Simulation summary

SnAs (space group I4mm), constrained to the SnP lattice / r2SCAN meta-GGA / DOS near E_F (about ±0.2 eV) 0.219 states/eV per atom / mean Fermi velocity ⟨v_F⟩ 15.38 10⁵ m/s / direction-averaged Drude plasma frequency 7.789 eV / intraband plasma frequency ω_p (E ∥ ab) 9.256 eV / bare c-axis plasma frequency ω_p,c 3.264 eV / direction-averaged ρλ 12.44 10⁻¹⁶ Ω m²